Simulation summary

PBEsol predicts that MnCo$_{3}$Ga$_{4}$ (space group P4/mmm) has a resistivity ρ at 300 K of 11 μΩ·cm.
r2SCAN gives Rh$_{2}$PdAl (space group I4/mmm) (on the lattice of Rh2PdSn) (remark: doubtful) a resistivity ρ at 300 K of 101 μΩ·cm.
r2SCAN predicts that Ni$_{4}$AuAl$_{3}$ (space group P4/mmm) has a resistivity ρ at 300 K of 8 μΩ·cm.
PBEsol gives W$_{4}$Pt (space group R-3m) a resistivity ρ at 300 K of 45 μΩ·cm.
PBEsol gives Ti$_{6}$GaSi (space group Pm-3) (remark: doubtful) a resistivity ρ at 300 K of 101 μΩ·cm.
r2SCAN gives Nb$_{5}$Mo$_{3}$ (space group Cmmm) a resistivity ρ at 300 K of 9 μΩ·cm.
PBEsol gives MAX-phase Ti$_{2}$CGe a resistivity ρ at 300 K of 16 μΩ·cm. Experiment gives Ti2CGe (P63/mmc) a resistivity of 30 μΩ cm (211 MAX phase, 300 K).
r2SCAN predicts that Sc$_{3}$HfN$_{4}$ (space group Cmmm) has a resistivity ρ at 300 K of 10 μΩ·cm.
r2SCAN predicts that ZrRu$_{4}$Al$_{3}$ (space group P4/mmm) has a resistivity ρ at 300 K of 15 μΩ·cm.